Computed values

| Compound | Symmetry | Functional | Result |
|---|---|---|---|
| Mg3Ba2 | #43 | r2SCAN meta-GGA | E_above_hull 62 meV per atom; E_coh 1.87 eV atom⁻¹; electronic DOS g(EF) 0.91 per eV per atom; bare Sommerfeld coefficient 10.75 mJ/(mol K²); density ρ 2.92 g/cc |
| Sr6Bi3O | Cmc21 | r2SCAN+rVV10 | E_above_hull 147 meV per atom; E_coh 3.58 eV atom⁻¹; electronic DOS g(EF) 0.40 per eV per atom; bare Sommerfeld coefficient 9.4 mJ/(mol K²); density ρ 4.96 g/cc; formation energy E_f calculated with spin–orbit coupling (SOC) -1.349 eV atom⁻¹ |
| Sc2Ag3In3 | Pmmm | r2SCAN meta-GGA | E_above_hull 89 meV per atom; E_coh 3.25 eV atom⁻¹; electronic DOS g(EF) 0.69 per eV per atom; bare Sommerfeld coefficient 13.04 mJ/(mol K²); density ρ 7.69 g/cc |
| CdPd2Pr2 | #127 | r2SCAN meta-GGA | E_above_hull 0.0 meV per atom; electronic DOS g(EF) 0.60 per eV per atom; bare Sommerfeld coefficient 7.05 mJ/(mol K²); density ρ 8.37 g/cc |
| Al2Rh2NiCoTi2 | #115 | r2SCAN meta-GGA | E_above_hull 18 meV per atom; E_coh 5.43 eV atom⁻¹; electronic DOS g(EF) 0.53 per eV per atom; bare Sommerfeld coefficient 10.08 mJ/(mol K²); density ρ 7.36 g/cc |
| Ni4MnLaH7 | #216 | r2SCAN meta-GGA | E_above_hull 123 meV per atom; E_coh 3.49 eV atom⁻¹; electronic DOS g(EF) 0.19 per eV per atom; bare Sommerfeld coefficient 5.7 mJ/(mol K²); density ρ 6.57 g/cc |
| In3Pt2Ca3 | #189 | r2SCAN meta-GGA | E_above_hull 96 meV per atom; E_coh 3.86 eV atom⁻¹; electronic DOS g(EF) 0.63 per eV per atom; bare Sommerfeld coefficient 11.84 mJ/(mol K²); density ρ 7.28 g/cc; formation energy E_f calculated with spin–orbit coupling (SOC) -0.735 eV atom⁻¹ |
| In2ZnCo2Ti5 | #127 | r2SCAN meta-GGA | E_above_hull 116 meV per atom; E_coh 4.13 eV atom⁻¹; electronic DOS g(EF) 0.64 per eV per atom; bare Sommerfeld coefficient 15.1 mJ/(mol K²); density ρ 6.68 g/cc |
| ScPtZn11 | C2/m | r2SCAN meta-GGA | E_above_hull 25 meV per atom; E_coh 2.26 eV atom⁻¹; electronic DOS g(EF) 0.34 per eV per atom; bare Sommerfeld coefficient 10.4 mJ/(mol K²); density ρ 8.23 g/cc; formation energy E_f calculated with spin–orbit coupling (SOC) -0.263 eV atom⁻¹ |
| GaCo5Y12 | #71 | r2SCAN meta-GGA | E_above_hull 8 meV per atom; E_coh 4.37 eV atom⁻¹; electronic DOS g(EF) 0.63 per eV per atom; bare Sommerfeld coefficient 26.6 mJ/(mol K²); density ρ 5.40 g/cc |
| Au2Ba2P | #12 | r2SCAN+rVV10 | E_above_hull 87 meV per atom; E_coh 4.02 eV atom⁻¹; electronic DOS g(EF) 0.47 per eV per atom; bare Sommerfeld coefficient 5.50 mJ/(mol K²); density ρ 7.99 g/cc; formation energy E_f calculated with spin–orbit coupling (SOC) -0.888 eV atom⁻¹ |
| V6GaSi | Pm-3 | r2SCAN meta-GGA | E_above_hull 27 meV per atom; E_coh 4.81 eV atom⁻¹; electronic DOS g(EF) 1.01 per eV per atom; bare Sommerfeld coefficient 19.04 mJ/(mol K²); density ρ 6.39 g/cc |